Formula	Symmetry	Functional	Result
Sm2Pt6P3	I41/amd, #141	DFT (r2SCAN)	plasma energy 3.43 eV; root-mean-square Fermi velocity 4.11 ×10⁵ m/s; bulk resistivity × electron mean free path 18.6 ×10⁻¹⁶ Ω m²; minimum plasma energy ħω_p 1.18 eV; ħω_p (max) 4.12 eV; electrical resistivity times electron mean free path (ρ·λ) for transport along the best axis 13.0 ×10⁻¹⁶ Ω m²
PdAsTe	P213	DFT (r2SCAN)	plasma energy 4.15 eV; root-mean-square Fermi velocity 5.46 ×10⁵ m/s; bulk resistivity × electron mean free path 16.5 ×10⁻¹⁶ Ω m²
Sc3MgGa2	P4/mmm, #123	DFT (r2SCAN)	plasma energy 2.72 eV; root-mean-square Fermi velocity 3.16 ×10⁵ m/s; bulk resistivity × electron mean free path 22.7 ×10⁻¹⁶ Ω m²; minimum plasma energy ħω_p 2.13 eV; ħω_p (max) 2.97 eV; electrical resistivity times electron mean free path (ρ·λ) for transport along the best axis 18.6 ×10⁻¹⁶ Ω m²
Ti4VRu5	P4/mmm	DFT (r2SCAN)	plasma energy 3.47 eV; root-mean-square Fermi velocity 4.42 ×10⁵ m/s; bulk resistivity × electron mean free path 20.8 ×10⁻¹⁶ Ω m²; minimum plasma energy ħω_p 3.04 eV; ħω_p (max) 3.67 eV; electrical resistivity times electron mean free path (ρ·λ) for transport along the best axis 17.9 ×10⁻¹⁶ Ω m²
SrPd9Ga2	I41/amd, #141	DFT (r2SCAN)	plasma energy 3.86 eV; root-mean-square Fermi velocity 4.74 ×10⁵ m/s; bulk resistivity × electron mean free path 17.0 ×10⁻¹⁶ Ω m²; minimum plasma energy ħω_p 3.51 eV; ħω_p (max) 4.02 eV; electrical resistivity times electron mean free path (ρ·λ) for transport along the best axis 16.0 ×10⁻¹⁶ Ω m²
YScCu2As4	P4mm, #99	DFT (r2SCAN)	plasma energy 5.19 eV; root-mean-square Fermi velocity 9.72 ×10⁵ m/s; bulk resistivity × electron mean free path 20.0 ×10⁻¹⁶ Ω m²; minimum plasma energy ħω_p 1.38 eV; ħω_p (max) 6.29 eV; electrical resistivity times electron mean free path (ρ·λ) for transport along the best axis 13.8 ×10⁻¹⁶ Ω m²
Cu2PtS4	Imma, #74	DFT (r2SCAN)	plasma energy 2.17 eV; root-mean-square Fermi velocity 2.86 ×10⁵ m/s; bulk resistivity × electron mean free path 31.0 ×10⁻¹⁶ Ω m²; minimum plasma energy ħω_p 1.62 eV; ħω_p (max) 2.59 eV; electrical resistivity times electron mean free path (ρ·λ) for transport along the best axis 23.0 ×10⁻¹⁶ Ω m²
Cu6Au3Ge	P21/m, #11	DFT (r2SCAN)	plasma energy 5.21 eV; root-mean-square Fermi velocity 7.14 ×10⁵ m/s; bulk resistivity × electron mean free path 13.6 ×10⁻¹⁶ Ω m²; minimum plasma energy ħω_p 4.54 eV; ħω_p (max) 6.10 eV; electrical resistivity times electron mean free path (ρ·λ) for transport along the best axis 10.1 ×10⁻¹⁶ Ω m²
EuO	Fm-3m, #225	DFT (r2SCAN)	plasma energy 1.34 eV; root-mean-square Fermi velocity 1.56 ×10⁵ m/s; bulk resistivity × electron mean free path 53.9 ×10⁻¹⁶ Ω m²; spin polarization of the current 3 %
LiSn2Br6	Pnnm	r²SCAN+rVV10	plasma energy 1.65 eV; root-mean-square Fermi velocity 3.23 ×10⁵ m/s; bulk resistivity × electron mean free path 60.6 ×10⁻¹⁶ Ω m²; minimum plasma energy ħω_p 0.57 eV; ħω_p (max) 2.05 eV; electrical resistivity times electron mean free path (ρ·λ) for transport along the best axis 39.4 ×10⁻¹⁶ Ω m²
ZnGa5O8	F-43m, #216	DFT (r2SCAN)	plasma energy 2.99 eV; root-mean-square Fermi velocity 6.62 ×10⁵ m/s; bulk resistivity × electron mean free path 37.5 ×10⁻¹⁶ Ω m²
Y4Ta2In3C3	C2/c, #15	DFT (r2SCAN)	plasma energy 2.47 eV; root-mean-square Fermi velocity 3.60 ×10⁵ m/s; bulk resistivity × electron mean free path 30.4 ×10⁻¹⁶ Ω m²; minimum plasma energy ħω_p 1.28 eV; ħω_p (max) 2.90 eV; electrical resistivity times electron mean free path (ρ·λ) for transport along the best axis 22.3 ×10⁻¹⁶ Ω m²